Computed values

r²SCAN gives tetragonal ThPd₂Si₂ (I4/mmm) an unscreened plasma energy ħω_pl of 4.9 eV, a r.m.s. band velocity at the Fermi level of 0.63 ×10⁶ m/s, a Fermi-level density of states g(EF) summed over spin of 0.43 per eV per atom, an electron-phonon coupling strength of 0.40, a λtr of 0.41 and a phonon energy ħω where cumulative λtr(ω) reaches λtr/2 of 12 meV.
r²SCAN gives orthorhombic Ca₂Ag₉Zn₃ (C222) a CIELAB lightness of 91, an a* of 0.00, a colour coordinate b* of 5 and a C* of 5.
r²SCAN predicts that the (145̄0) face of rhombohedral Sc₃GaO₆ (R3̄) (terminated by O over Sc₃O₅) has an outward relaxation of surface O atoms relative to the slab center of -0.06 Å.
r²SCAN predicts that monoclinic LiPaU₂S₄ (P2/m) has a Fermi-level DOS including spin-orbit effects of 0.67 per eV per atom.
r²SCAN predicts that tetragonal K₂UO₄ (potassium uranate) (I4/mmm) has an enthalpy of formation of -2.85 eV atom⁻¹. Measurements on it find a formation enthalpy of -1921.3 kJ/mol (298 K).
r²SCAN gives La2Sc2Si2O (I4/mmm) an average Bader volume of La of 25.6 Å^3, an average Bader volume of Sc of 11.0 Å^3, an average Bader volume of Si of 32.9 Å^3 and an average Bader volume of O of 12.4 Å^3.
r2SCAN+rVV10 predicts that tetragonal ordered Mg₀.₅Zn₀.₅Se (P4̄m2) has an rms atomic displacement of magnesium per Cartesian direction at 0 K of 0.060 Å, an rms atomic displacement of zinc per Cartesian direction at 0 K of 0.050 Å and an rms atomic displacement of selenium per Cartesian direction at 0 K of 0.044 Å.
SevenNet-0 (machine-learned potential) predicts that hexagonal ScHfSnN (P6̄m2) has a bulk elastic modulus of 141 GPa.
r2SCAN+SOC predicts that holes in Sr4(CN2)N2 (Pnma) (remark: The undoped crystal's own electrons and holes change the coefficient by 10 μV/K or more up to 10¹⁸ per cm³ at 900 K, and the second set's often at heavier doping and lower temperature too. Those values hang on the gap, and on giving electrons and holes the same relaxation time. r2SCAN usually makes a gap too narrow; The holes are so heavy that they may hop rather than move in bands, which the calculation assumes) has a max. power factor/τ (T = 300 K) of 6.8 ×10¹⁰ W/(m K² s), a max. power factor/τ (T = 600 K) of 7.4 ×10¹⁰ W/(m K² s) and a max. power factor/τ (T = 900 K) of 8.8 ×10¹⁰ W/(m K² s).
r2SCAN+SOC predicts that mobile holes (h⁺) in monoclinic Ag₂SiF₆ (silver fluorosilicate) (C2/m) (remark: The holes are so heavy that they may hop rather than move in bands, which the calculation assumes) has a Seebeck coefficient at 300 K and a carrier concentration of 1e+18 cm⁻³ of 837 uV/K, a Seebeck coefficient at 300 K and a carrier concentration of 1e+19 cm⁻³ of 639 uV/K, a Seebeck coefficient at 300 K and a carrier concentration of 1e+20 cm⁻³ of 441 uV/K and a Seebeck coefficient at 300 K and a carrier concentration of 1e+21 cm⁻³ of 250 uV/K.
r2SCAN+rVV10 gives Ir2WTe6 (P-1) a crystal density of 9.56 g/cm³, an energy above the convex hull of competing phases of 41 meV atom⁻¹, an E_coh of 4.51 eV atom⁻¹ and a density of states at the Fermi energy of 0.30 per eV per atom.
r²SCAN predicts that triclinic Bi₄Cu₃V₂O₁₄ (P1̄) has a theoretical band gap Eg of 1.38 eV.